First-principles data

When PtGeSi [F-43m] is calculated with HSEsol, the calculated bandgap is 0.00 eV. We ran r2SCAN+rVV10 on BaLuAgSe3 [Cmcm] and found that its calculated bandgap is 1.58 eV. When CuBi [Pmma] ((001) in-plane biaxial strain of +2%) is calculated with r2SCAN+D3(BJ), the calculated bandgap is 0.00 eV. When unstrained CuBi (NiAs type, P63/mmc) is measured, the band gap is 0 eV (a metal, no gap). When Sn₄Os₃O₁₄ [Cmmm] is calculated with DFT (r2SCAN), the calculated bandgap is 0.00 eV. When NaCaPS₄ [P2₁/m] is calculated with hybrid DFT (HSE06), the calculated bandgap is 3.53 eV. We ran hybrid DFT (HSE06) on NaSr₂InI₂Br₄ [P1] (P = 1 GPa) and found that its calculated bandgap is 4.02 eV. We ran hybrid DFT (HSE06) on CuNbS₃ [Pnma] and found that its calculated bandgap is 1.01 eV. We ran hybrid DFT (HSE06) on ordered Mg₀.₂₅Zn₀.₇₅S₀.₂₅Te₀.₇₅ [Amm2] (uniaxial strain ∥ [100]: +2%) and found that its calculated bandgap is 1.40 eV. When ScCuGe [P63/mmc] is calculated with DFT (r2SCAN), the calculated bandgap is 0.00 eV. We ran DFT (r2SCAN) on calcium zirconate (CaZrO₃) [R3c] and found that its calculated bandgap is 4.98 eV. We ran DFT-PBEsol on Hf₃Ru₃BP₂ [P-62m] and found that its calculated bandgap is 0.00 eV. When Ni₅CuZnGa₂As [R3m] is calculated with r2SCAN+rVV10, the calculated bandgap is 0.00 eV.